Simulation summary

When hexagonal Y3Ti3Rh9Si2 (P-62m) is calculated with r²SCAN, the G is 70.5 GPa, the modulus of elasticity is 186 GPa, the Poisson's ratio is 0.32, the theoretical density is 8.41 g/cm^3, the bulk modulus under hydrostatic loading is 174 GPa and the universal anisotropy index A^U is 0.06. We ran r²SCAN on rhombohedral Mg3Zn8Ga (R3m) and found that its average net Bader charge per Mg atom is 1.56 e, its average net Bader charge per Zn atom is -0.55 e and its average net Bader charge per Ga atom is -0.28 e. When Ge4Se3Te (Pm) is calculated with optPBE-vdW, the V/N is 26.7 Å³ per atom. We ran r²SCAN on tetragonal Mg12In3Ga (P4/mmm) and found that its minimum Mg–Ga interatomic distance is 3.05 Å, its shortest Mg–Mg distance is 3.05 Å and its minimum Mg–In interatomic distance is 3.13 Å. We ran r²SCAN on LaAlF6 (Fm-3m) and found that its Pugh's ratio B/G is 2.67, its longitudinal sound velocity v_L is 6.31 km s⁻¹, its v_t is 3.15 km s⁻¹, its average sound speed v_avg is 3.54 km s⁻¹, its Debye characteristic temperature is 404 K and its κ_L,min is 1.0 W/m·K. We ran HSE on tetragonal NaZnAs (P4/nmm) and found that its calculated band gap is 1.30 eV. We ran r²SCAN on tetragonal LiCaO (P42/mmc) and found that its max. atomic moment is 0.10 Bohr magnetons, its magnetisation μ_0M is 0.22 T and its abs((N_↑ − N_↓)/(N_↑ + N_↓)) at E_F is 49 %. When monoclinic PS2 (C2) is calculated with r2SCAN+rVV10, the average Bader volume per P atom is 18.4 Å^3 and the average Bader volume per S atom is 25.3 Å^3. We ran r²SCAN on orthorhombic Ba3ScInN4 (Pmm2) and found that its net magnetization is 0.02 Bohr magnetons per atom. We ran r2SCAN+rVV10 on monoclinic RbCuIrCl6 (C2) and found that its electron effective mass m_e* at 9° to [101] is 15 m0, its m_e* along b is 17 m0 and its electron effective mass m_e* at 17° to [10−1] is 50 m0. We ran r²SCAN on tetragonal Ba2GaO3F (P4/nmm) and found that its electric field gradient V_zz at Ga is 1.12 ×10²¹ V/m², its asymmetry parameter η of the Ga EFG tensor is 0.00, its Ga quadrupolar coupling constant C_Q (absolute value) is 4.62 MHz, its frequency of the uppermost Ga NQR line is 2.31 MHz, its electric field gradient V_zz at F is -0.41 ×10²¹ V/m² and its asymmetry parameter η of the F EFG tensor is 0.00. When the S_Al defect in monoclinic Ag2Al2TeS3 (C2) is calculated with r2SCAN with HSE06 band edges, the acceptor level (0/-1) above E_v is 1.04 eV, the acceptor level (0/-1) below E_c is 1.55 eV, the transition level (-1/-3) above E_v is 2.12 eV and the transition level (-1/-3) below E_c is 0.47 eV.